Calculated properties

At the PET-OMat-S (machine-learned potential) level, NbMoGe2 (Imm2) shows a lowest optical phonon at the zone centre (negative if imaginary) of 110.0 cm⁻¹.

According to vdW-DF, orthorhombic Ga2AlAgBa (Imm2) has a density of states within about 0.2 eV of the Fermi level of 0.402 states/eV per atom.

At the r2SCAN level, Zr3RhAu2Al3 (P-62m) shows a plasma frequency of 2.77 eV, a rms Fermi velocity of 3.60 ×10⁵ m/s, a resistivity times mean free path of 25.2 ×10⁻¹⁶ Ω m², a lowest plasma frequency of 2.05 eV, a highest plasma frequency of 3.82 eV and a resistivity times mean free path along best axis of 12.4 ×10⁻¹⁶ Ω m².

According to DD-PBE0, C5H4O3 (P21/c) (at 8 GPa) has a calculated smallest direct gap of 5.478 eV.

According to HSE06, Pd substituting for Cu in stannite Cu2HgSiTe4 (I-42m) (1 in 8) (remark: doubtful: it includes the strain energy of another functional's geometry) has a substitution energy of 0.51 eV.

At the HSE06 level, Fe on Zr's site in ZrO2 (P42/nmc) shows a transition level above valence band (+4/+3) of 0.34 eV, a transition level below conduction band (+4/+3) of 5.38 eV, a transition level above valence band (+3/-1) of 0.94 eV, a transition level below conduction band (+3/-1) of 4.79 eV, a transition level above valence band (-1/-2) of 3.41 eV and a transition level below conduction band (-1/-2) of 2.31 eV.

At the r²SCAN+SOC level, CoRhSb2 (P-3m1) shows an orbital moments (spins along a, Rh) of 0.010 μB.

According to r2SCAN, monoclinic In9Co2 (P21/c) has a formation energy of 0.03 eV per atom.

According to r2SCAN, Ag3CrF7 (Cm) has a density of states within about 0.4 eV of the Fermi level of 0.429 states/eV per atom, a spin polarisation near the Fermi level of 75.00 % and a largest spin moment on one atom of 2.428 μB.

According to r²SCAN+D4, monoclinic PtTeSe (P21/m) has a shear modulus of 29 GPa and a Young's modulus of 71 GPa.

At the v2-sregTM level, tetragonal Al5Cu (P4/mmm) shows a density of states within about 0.4 eV of the Fermi level of 0.366 states/eV per atom.

According to PET-OMat-S (machine-learned potential), tetragonal ordered Hf0.5Ti0.5FeIrGa (P-4m2) has a volume of 14.2 Å³ per atom.